First-principles data

Task: estimate the r2SCAN result for CeMg2Si2-type BaPd2As2.
Answer: bulk modulus 63 GPa